Compound	Symmetry	System	lab value	Method	Remark	Result
triclinic CoAu2(CN)8·8H2O	No. 2	-	-	r²SCAN+rVV10	-	sizes of spin moments (with spin-orbit coupling, Co) 2.60 μB; net spin moment (with spin-orbit coupling) 3.00 μB per formula unit
orthorhombic LaZr	No. 57	-	-	r²SCAN	-	plasma frequency 2.77 eV; rms Fermi velocity 2.67 ×10⁵ m/s; resistivity times mean free path 18.5 ×10⁻¹⁶ Ω m²; lowest plasma frequency 2.54 eV; highest plasma frequency 3.03 eV; resistivity times mean free path along best axis 15.7 ×10⁻¹⁶ Ω m²
Co2Si(001) [Pnma] covered by Cu3Sn(100) [Pmmn]	-	-	-	r²SCAN+rVV10	-	work of separation 3.05 J/m²; shortest distance across 2.38 Å; contact potential -0.0267 eV
monoclinic ZrNbNi	No. 11	-	-	r²SCAN	-	plasma frequency 4.30 eV; rms Fermi velocity 4.59 ×10⁵ m/s; resistivity times mean free path 13.8 ×10⁻¹⁶ Ω m²; lowest plasma frequency 2.69 eV; highest plasma frequency 4.94 eV; resistivity times mean free path along best axis 11.0 ×10⁻¹⁶ Ω m²
amorphous As5Se95	-	-	-	r²SCAN+rVV10	a learned potential made the glass	density 4.21 g/cm³
cubic ScCu4Au	No. 216	at the lattice parameters of ScNi4Au	-	PBEsol	-	lowest optical phonon at the zone centre (negative if imaginary) 105.6 cm⁻¹
orthorhombic Nb3Al2Mo3	No. 71	-	-	PBEsol	-	density of states within about 0.2 eV of the Fermi level 0.553 states/eV per atom; shear modulus (Hill average) 58.68 GPa; Young's modulus (Hill average) 160.1 GPa; Poisson's ratio (Hill average) 0.364; longitudinal speed of sound in a polycrystal 5.848 km/s; transverse speed of sound in a polycrystal 2.704 km/s
Pd2VTe3	P21/m	-	-	r²SCAN+rVV10	-	largest spin moment within a sphere 1.26 μB
cubic Hf	No. 229	-	density = 12.61 g/cm³ (bcc, 2273 K)	r²SCAN	elastically unstable	density 13.4 g/cm³
rhombohedral K3SbSeS3	No. 161	calculated at 300 K	-	r²SCAN+rVV10	-	median free path (heat carriers) 2.0 nm; median speed (heat carriers) 1.3 km/s; median lifetime (heat carriers) 1.6 ps
tetragonal SrScPt2Cu	No. 119	-	-	r²SCAN	-	states at the Fermi level 0.51 per eV per atom
monoclinic CuMnSe4	No. 14	-	-	r²SCAN	-	quadrupole coupling size (Mn) 6.71 MHz; highest NQR line (Mn) 1.80 MHz
tetragonal Ga3AlP4	No. 121	silicon substituting for gallium, at (0, 0, 0), Wyckoff 2a	-	r²SCAN with HSE06 band edges	-	transition level above valence band (+1/0) 2.24 eV; transition level below conduction band (+1/0) 0.04 eV
monoclinic Pb2Te7O16	No. 5	-	-	PBE0	-	magnetic moment 0.00 μB per atom
Ba2Cu2ZrS5	C2/m	electrons	-	r²SCAN + spin-orbit coupling	The undoped crystal's own electrons and holes change the coefficient by 10 μV/K or more up to 10¹⁹ per cm³ at 600 K and up to 10²⁰ at 900 K, and the second set's often at heavier doping and lower temperature too. Those values hang on the gap, and on giving electrons and holes the same relaxation time. r2SCAN usually makes a gap too narrow. HSE06 gives these bands a gap of 0.95 eV	highest power factor over relaxation time (with a coefficient of at least 100 microvolt per K, 300 K) 5.9 ×10¹⁰ W/(m K² s)
orthorhombic Mg3HfPt2	No. 26	-	-	r²SCAN	-	states at the Fermi level 0.47 per eV per atom
orthorhombic Ga5P3Se3	No. 25	p-type transport	-	r²SCAN + spin-orbit coupling	The undoped crystal's own electrons and holes change the coefficient by 10 μV/K or more up to 10¹⁸ per cm³ at 900 K, and the second set's often at heavier doping and lower temperature too. Those values hang on the gap, and on giving electrons and holes the same relaxation time. r2SCAN usually makes a gap too narrow. HSE06 gives these bands a gap of 1.58 eV	highest power factor over relaxation time (300 K) 6.6 ×10¹⁰ W/(m K² s); highest power factor over relaxation time (600 K) 13 ×10¹⁰ W/(m K² s); highest power factor over relaxation time (900 K) 18 ×10¹⁰ W/(m K² s)
orthorhombic ZnSb	Pbca	-	-	r²SCAN0	-	calculated least direct gap 1.73 eV
triclinic C7H5NO5Sr	No. 2	-	-	r²SCAN+rVV10	-	formation energy -0.88 eV per atom
hexagonal Mg3Y3AgCuZn	No. 174	neutral silver-on-yttrium antisite defect, 27-atom supercell, elemental reference states	-	PBEsol	-	formation energy 1.11 eV
Rb2CoTiS4	Fddd	-	-	r²SCAN+rVV10	-	nearest neighbours (Ti–S) 2.26 Å; nearest neighbours (Co–S) 2.28 Å; nearest neighbours (Rb–S) 3.47 Å
YBO2Se	Cmc21	Be on B's site	-	r²SCAN with HSE06 band edges	-	transition level above valence band (0/-1) 0.12 eV; transition level below conduction band (0/-1) 3.16 eV
rhombohedral BiAsTeSe2	No. 160	-	-	r²SCAN+rVV10 and r²SCAN	signs depend on the cell's orientation	piezoelectric stress coefficient (e15) 0.55 C/m²; piezoelectric stress coefficient (e22) -0.07 C/m²; piezoelectric stress coefficient (e31) 0.15 C/m²; piezoelectric stress coefficient (e33) 0.93 C/m²
hexagonal Li3Sc3SnGe2	No. 189	-	-	HSE06	-	calculated band gap with spin-orbit coupling 0.00 eV